DFT results

We ran HSE06 on a learned potential's paths on La migration by the vacancy mechanism in La3Si2O8Cl in C2/c (charge: 3, path: the easiest) and found that its migration barrier is 2.69 eV.

When rhombohedral HfZn<sub>3</sub> in R-3m, rhombohedral is calculated with r2SCAN meta-GGA, the states at Fermi level with spin-orbit coupling is 0.38 per eV per atom and the cohesive energy with spin-orbit coupling is 2.83 eV/atom.

When tetragonal Ca<sub>2</sub>ZrIr<sub>4</sub>Ge<sub>3</sub> in P-4m2, tetragonal is calculated with r2SCAN meta-GGA, the volume is 18.8 Å³ per atom.

When rhombohedral BiInSe<sub>3</sub> in R3m, rhombohedral is calculated with strained cells' stresses (r²SCAN+rVV10), the longitudinal modulus, as AMSET was given it is 55 GPa.

When orthorhombic GdNi<sub>2</sub>Hg in Pmma, orthorhombic is calculated with r2SCAN meta-GGA, the states at the Fermi level per eV per atom of its element (Gd 5d) is 0.63, the states at the Fermi level per eV per atom of its element (Gd 4f) is 0.037, the states at the Fermi level per eV per atom of its element (Ni 3d) is 0.63 and the states at the Fermi level per eV per atom of its element (Hg 5d) is 0.027.

We ran r2SCAN meta-GGA on orthorhombic Sc<sub>2</sub>Co<sub>2</sub>Al in Cmmm, orthorhombic and found that its magnetic moment is 0.34 μB per atom.

We ran M06-2X on rhombohedral LiBiSSe in R3m, rhombohedral and found that its calculated smallest direct gap is 4.324 eV.

We ran rev-vdW-DF2 on monoclinic AuTlCl<sub>4</sub> in C2/m, monoclinic (at the lattice parameters of AuTlBr<sub>4</sub>) (remark: doubtful) and found that its electron effective mass is 1.39 electron masses.

We ran SevenNet-0 (machine-learned potential) on orthorhombic GaIn<sub>2</sub>AlN<sub>4</sub> in Cmmm, orthorhombic and found that its lowest optical phonon at the zone centre (negative if imaginary) is -213.2 cm⁻¹.

When orthorhombic La<sub>2</sub>(SeO<sub>3</sub>)<sub>3</sub> in Pnma, orthorhombic is calculated with r2SCAN meta-GGA, the calculated least direct gap is 4.12 eV.

We ran r²SCAN+U on rhombohedral Ba<sub>2</sub>Ta<sub>3</sub>WO<sub>12</sub> in R-3m, rhombohedral and found that its mean Bader basin volume (Ba) is 29.7 Å³, its mean Bader basin volume (Ta) is 8.9 Å³, its mean Bader basin volume (W) is 9.6 Å³ and its mean Bader basin volume (O) is 15.1 Å³.

We ran HSE06 hybrid DFT on a nearest-neighbor F<sub>O</sub>–V<sub>O</sub> pair in α-quartz GeO<sub>2</sub> and found that its binding energy (positive if they attract) (Fermi level at mid-gap) is 0.37 eV, its binding energy (positive if they attract) (Fermi level at the conduction band's bottom) is 0.59 eV and its binding energy (positive if they attract) (between neutral defects) is 0.71 eV.

We ran r2SCAN meta-GGA on tetragonal KCdIn<sub>6</sub> in P4/mmm, tetragonal and found that its wavelength (dip in reflectance) is 490 nm and its reflectance (dip in reflectance) is 62 %.

We ran DFT (PBEsol) on monoclinic Hf<sub>2</sub>MoWO<sub>10</sub> in Pm, monoclinic (remark: doubtful) and found that its hole mass (harmonic mean over directions) is 2.569 m_e.

We ran r2SCAN meta-GGA on trigonal YScTeO<sub>6</sub> in P-31c, trigonal and found that its isochoric specific heat at 298 K is 0.466 J/(g K).

When trigonal Ca<sub>2</sub>GeBr<sub>6</sub> in P-31m, trigonal is calculated with r²SCAN+rVV10, the energy above hull is 6 meV/atom, the cohesive energy is 3.65 eV/atom and the density is 3.74 g/cm³.

When C on O's site in BaSi(PO4)2 in C2/m (site 8j at 0.02 0.25 0.33) is calculated with r²SCAN with HSE06 band edges (remark: further charges may be stable), the emission width at 300 K (hole capture at charge -1) is 0.82 eV.

When monoclinic Tl<sub>2</sub>OsCOBr<sub>2</sub>F<sub>3</sub> in P2<sub>1</sub>/c, monoclinic is calculated with r²SCAN+rVV10, the largest atomic moment is 0.43 μB, the magnetisation is 0.00 T and the lead of parallel spins over the best other order is -1 meV per magnetic atom.

When Mg2ZnO3 in I4/mmm (-0.8% uniaxial strain along [001]) is calculated with r2SCAN meta-GGA, the mean transverse strain is 0.235 %.

We ran r²SCAN+rVV10 on tetragonal CaGaAlSe<sub>4</sub> in P4/nbm, tetragonal (evaluated at temperature T = 600 K) and found that its frequency below which heat is carried (50%) is 48 cm-1 and its frequency below which heat is carried (90%) is 148 cm-1.

When rhombohedral BaCeO<sub>3</sub> in R-3c, rhombohedral is calculated with HSE06 hybrid DFT, the calculated least direct gap is 4.13 eV. Experimentally, BaCeO3 (Pnma) has an optical gap of 3.1 eV (powder, onset of absorption edge, air-annealed, optical transmission).

When tetragonal HfGeO<sub>4</sub>(001) on a HfO<sub>2</sub>(100) (Pca2<sub>1</sub>) substrate is calculated with r²SCAN+rVV10 with HSE06 band edges, the valence offset (film less substrate) is -0.50 eV and the conduction offset (film less substrate) is -0.29 eV.

We ran DFT (PBEsol) on Cu4SiP in R-3m and found that its density of states within about 0.2 eV of the Fermi level is 0.373 states/eV per atom, its shear modulus (Hill average) is 42.15 GPa, its Young's modulus (Hill average) is 114.7 GPa, its elastic constant C11 is 195.9 GPa, its elastic constant C12 is 114.8 GPa and its elastic constant C13 is 99.60 GPa.

We ran HSE06 hybrid DFT on monoclinic CsRb<sub>3</sub>K<sub>2</sub>Tl<sub>2</sub>Te<sub>4</sub> in Pm, monoclinic and found that its lowest optical phonon at the zone centre (negative if imaginary) is 13.37 cm⁻¹.